Cu4Sn3Sb in P63/mmc, #194
functional: r2SCAN+rVV10
cell volume V: 296.2 Å³
number of atoms in the cell: 16
volume per atom: 18.51 Å³

Ti4SnC2 in R-3m
functional: r2SCAN
cell volume V (hexagonal axes, 21 atoms): 299.5 Å³

Ge2Sn3S7Se3 in P3m1, #156
functional: rVV10
cell volume V: 349.0 Å³
number of formula units Z: 1

AgH4GaO4 in P2/m, #10
functional: PBE+D3(BJ)
cell volume V (10 atoms): 91.61 Å³
volume per atom: 9.161 Å³

LiCuSi2 in Cmcm, #63
functional: LDA
cell volume V (Z = 4): 232.5 Å³

Zr2Pt2SnSi in R3m, #160
functional: r2SCAN
cell volume V (hexagonal axes): 365.8 Å³
number of formula units Z: 3

Ag2MgGeSe4 in Pc
functional: r2SCAN+rVV10
cell volume V: 407.2 Å³
number of formula units Z: 2
volume per atom: 25.45 Å³

B1 CaS
functional: AM05
cell volume V: 180.8 Å³
number of formula units Z: 4

Ti10PtSb5 in I422
functional: r2SCAN
cell volume V (Z = 2): 580.8 Å³

KIrHCl6 in P1, #1
functional: r2SCAN+rVV10
cell volume V: 217.7 Å³
number of formula units Z: 1

Li7Ir2Pb in Cmmm
functional: r2SCAN
cell volume V (Z = 2): 319.6 Å³
volume per atom: 15.98 Å³

Fe3Si in Fm-3m, #225
functional: HSE06
cell volume V: 189.6 Å³
number of atoms in the cell: 16

Ta6OsRu in C2/m, #12
functional: HSE06
cell volume V (32 atoms): 534.2 Å³

Sr5Zn3 in I4/mcm
functional: r2SCAN
cell volume V (32 atoms): 1152 Å³

Be4BP in I41/amd
functional: r2SCAN
cell volume V: 230.4 Å³
number of atoms in the cell: 24

RbAuI4O12 in C2, #5
functional: r2SCAN
cell volume V (Z = 2): 594.2 Å³
volume per atom: 16.51 Å³

SnGeSb4Te8 in C2/m, #12
functional: rev-vdW-DF2
cell volume V (28 atoms): 891.4 Å³

Nb2WMoS8 in Pmm2
functional: r2SCAN+D3(BJ)
cell volume V: 224.3 Å³
number of atoms in the cell: 12

PrNiSi2 in Amm2, #38
functional: r2SCAN
cell volume V (Z = 2): 165.5 Å³

BiCuSCl2 in Cmcm, #63
functional: vdW-DF3-opt2
cell volume V (20 atoms): 431.6 Å³

La2ZnSn in Fm-3m
functional: r2SCAN
cell volume V (Z = 4): 462.7 Å³

VGe2Sb in R3m, #160
functional: rev-vdW-DF2
cell volume V (hexagonal axes, Z = 3): 238.9 Å³

Sc6AlN7 in Immm, #71
functional: PET-OMAD-S (machine-learned potential)
cell volume V (28 atoms): 301.3 Å³

delta-Lu6UO12
functional: r2SCAN
cell volume V (hexagonal axes): 766.3 Å³
number of formula units Z: 3

RbCu2Br3 in Cmcm, #63
functional: r2SCAN+rVV10
cell volume V (24 atoms): 650.2 Å³

C9H10P2 in P21, #4
functional: PET-OMat-S+D3(BJ) (machine-learned potential)
remark: doubtful: it relaxed to a cell whose proportions differ from the given one's by over 8%
cell volume V (Z = 2): 466.4 Å³

rock salt BaS in Fm-3m, #225
functional: r2SCAN
cell volume V: 266.9 Å³
number of formula units Z: 4

V6ZnAu in Pm-3, #200
functional: r2SCAN
cell volume V (8 atoms): 110.2 Å³
volume per atom: 13.78 Å³

PtCdAl4 in R-3m, #166
functional: PET-OMat-S (machine-learned potential)
cell volume V (hexagonal axes, Z = 3): 346.6 Å³
volume per atom: 19.25 Å³

BaCu2 in P6/mmm, #191
functional: r2SCAN
cell volume V (3 atoms): 73.69 Å³

rock-salt BaO in Fm-3m
functional: PBE0
cell volume V (8 atoms): 169.0 Å³

Pd3Se5Cl in P-1, #2
functional: r2SCAN+rVV10
cell volume V (Z = 2): 395.6 Å³